1. cubic TmTl (Pm-3m): r2SCAN N(E$_{F}$) including spin-orbit coupling 0.73 per eV per atom
2. tetragonal Hf$_{2}$RuAu$_{3}$ (P4mm): r2SCAN ΔE$_{f}$ -0.57 eV/atom
3. ZnGeO$_{3}$ ilmenite, -1.2% biaxial strain in the (0001) plane: DSH calculated energy band gap 5.96 eV
4. karrooite (MgTi$_{2}$O$_{5}$): r2SCAN static dielectric constant κ 48.8; vs experimental value: static permittivity = 16 (pseudobrookite type, ceramic, 293 K, at 1 MHz)
5. monoclinic Pd$_{8}$CuAs$_{2}$ (Cm): r2SCAN calculated energy band gap 0.00 eV
6. monoclinic Mg$_{11}$Ti$_{4}$O$_{16}$ (C2): r²SCAN+U K$_{0}$ 167 GPa
7. Zr3Ti2Zn (P4/mmm): PBEsol ΔE$_{f}$ -0.05 eV/atom
8. tetragonal NbP(001)/cubic SrTiO$_{3}$(110) junction: r²SCAN+rVV10 smallest cross-interface atomic separation 1.94 angstrom
9. monoclinic Ba$_{3}$Ta$_{2}$Se$_{8}$ (P2): r²SCAN+rVV10 mean Bader atomic volume of barium 27.3 Å^3, mean Bader atomic volume of tantalum 13.3 Å^3, mean Bader atomic volume of selenium 32.2 Å^3
10. monoclinic Na$_{3}$BS$_{3}$ (C2/c), electrons as charge carriers: r²SCAN+SOC S (300 K, doping 1e+18 cm⁻³) -642 uV/K, S (300 K, doping 1e+19 cm⁻³) -444 uV/K, S (300 K, doping 1e+20 cm⁻³) -255 uV/K, S (300 K, doping 1e+21 cm⁻³) -105 uV/K
11. monoclinic PdP$_{2}$ (C2/c), at 300 K: r2SCAN median heat-carrier MFP 200 nm, median v$_{g}$ (heat carriers) 3.1 km s⁻¹, median lifetime of the phonons responsible for heat conduction 64 ps
12. trigonal GaAl$_{2}$BSb$_{4}$ (P3m1): r2SCAN calculated energy band gap 0.00 eV